Computed values

| compound | symmetry | functional | remark | result |
|---|---|---|---|---|
| NaNiVF7 | Imma | r²SCAN+U | - | total spin moment 1.0 μB/formula unit |
| TiNi4 | R-3m | PBEsol+SOC | doubtful; another spin order may be lower | total magnetic moment per formula unit 1.36 μB |
| Ga₃Be₄Ge₂As₃Te₄ | P222₁ | r²SCAN+rVV10 | - | net magnetic moment per formula unit 0.00 μB |
| CoLi₂GeO₄ | P2/m | WC | another spin order may be lower | net magnetic moment per formula unit 3.00 μB |
| silicon(IV) fluoride | F4̄3m | DFT-r2SCAN | - | net magnetic moment 0.00 μB/formula unit |
| Cu2PtBr6 | R-3 | r²SCAN+D4 | - | magnetic moment per formula unit 0.00 μB |
| RhCo₅S₈ | F4̄3m | DFT-r2SCAN | - | total spin moment 0.02 μB per formula unit |
| IrCa₃O₅ | C2/m | DFT-r2SCAN | - | total magnetic moment 0.00 μB/formula unit |